Computed values

DFT (r2SCAN) run on Hf2TiIr2In3 [Amm2] finished: interband part of Im ε(ω) at a photon energy of 3 eV = 17, interband part of Im ε(ω) at a photon energy of 5 eV = 12
r²SCAN+U+rVV10 run on CrSO4·5H2O [P-1] finished: magnetic moment per atom = 0.19 μB/atom
r²SCAN with HSE06 band edges run on BaY4Si5O17 [P21/m], H at an interstitial site, at the defect's most favorable μ limit finished: formation energy with the Fermi level at midgap = 1.23 eV
DFT-PBEsol run on TiNiCuAl [F-43m] finished: Debye characteristic temperature from elastic data = 464.2 K
r²SCAN+rVV10 run on K2GaP2 [P21/c] finished: average Bader charge of K = 0.78 e, average Bader charge of Ga = 0.57 e, average Bader charge of P = -1.07 e
r²SCAN+rVV10 run on Na3PrHo2Se6 [C2/m] finished: nearest-neighbour Ho–Se distance = 2.85 Å, nearest-neighbour Na–Se distance = 2.94 Å, nearest-neighbour Pr–Se distance = 2.96 Å
DFT (r2SCAN) run on Y6TeS12 [R-3] finished: bulk modulus = 69 GPa
DFT (r2SCAN) run on Ti3Ir2AgGaAl2 [Amm2] finished: V/N = 15.4 A^3/atom
r²SCAN+rVV10 run on K3AlP2 [P-1] finished: elastic stiffness C11 = 35.5 GPa, elastic stiffness C12 = 12.8 GPa, elastic stiffness C13 = 14.4 GPa, elastic stiffness C22 = 35.8 GPa, elastic stiffness C23 = 17.5 GPa, elastic stiffness C33 = 41.0 GPa
DFT (r2SCAN) run on EuAuAl6 [P4/mmm] finished: V/N = 19.9 A^3/atom
hybrid DFT (HSE06) run on Ag2HgSnSe3S [Cm], Se vacancy, site 2a at 0.65 0 0.22 (remark: further charges may be stable) finished: transition level ε(+2/0) measured from the VBM = 0.25 eV, transition level ε(+2/0) measured down from the CBM = 0.36 eV
DFT (r2SCAN) run on CaCo2Ga [R-3m] finished: elastic stiffness C11 = 213 GPa, elastic stiffness C12 = 84.8 GPa, elastic stiffness C13 = 9.4 GPa, elastic stiffness C33 = 123 GPa, elastic stiffness C44 = 10.8 GPa, elastic stiffness C14 = -1.3 GPa
r²SCAN+U+rVV10 run on MnMoTeO6 [P21212] finished: ρ = 5.19 g cm⁻³, energy relative to competing phases = 22 meV per atom
DFT (r2SCAN) run on UCu4Al8 [I4/mmm] finished: magnetic moment per atom = 0.00 μB/atom
DFT (r2SCAN) run on Tl2SrZnF6 [C2/m] finished: ΔE(VB1–VB2) = 0.00 eV
DFT (r2SCAN) run on La2FeZnC [P4/mmm] (remark: metallic, and in good metals electrons carry most of the heat) finished: B/G = 1.97, vl = 4.50 km/s, transverse speed of sound = 2.48 km/s, Debye velocity = 2.76 km/s, Debye temperature = 295 K, theoretical minimum κL = 0.68 W/(m K)
DFT (r2SCAN) run on KBiW2O8 (potassium bismuth tungstate) [C2/c], at T = 600 K finished: frequency at 50% cumulative lattice thermal conductivity = 81 1/cm, frequency at 90% cumulative lattice thermal conductivity = 712 1/cm
DFT (r2SCAN) run on NdRhSi3 [I4mm] finished: rigidity modulus = 63.8 GPa, Young modulus = 164 GPa, Poisson's ratio σ = 0.28, ρ = 6.28 g cm⁻³, bulk modulus under hydrostatic loading = 126 GPa, universal anisotropy factor AU = 0.03
DFT (r2SCAN) run on Al4Si13C15PN3 [P3] finished: E_f = -0.48 eV per atom
r²SCAN+rVV10 with HSE06 band edges run on bcc W(110) on Ca3SiO(110), fit 3 (remark: this method failed a lab check: a barrier's change between two metals on one substrate) finished: n-type Schottky barrier height = 0.875 eV, p-type Schottky barrier height = -0.322 eV
DFT (r2SCAN) run on Hf2Zr2NbC4N [P63/mmc] finished: E_f = -1.18 eV per atom
r²SCAN+U run on Ac2FeInO6 [C2/m] finished: nearest-neighbour Fe–O distance = 2.02 Å, nearest-neighbour In–O distance = 2.15 Å, nearest-neighbour Ac–O distance = 2.49 Å
hybrid DFT (HSE06) run on Cs2RbRhCl6 [Fm-3m] finished: calculated smallest direct gap = 3.511 eV
r²SCAN+rVV10 run on C12H9BrN2O [P-1] finished: average Bader charge of C = 0.24 e, average Bader charge of H = 0.13 e, average Bader charge of O = -1.23 e, average Bader charge of N = -1.32 e, average Bader charge of Br = -0.12 e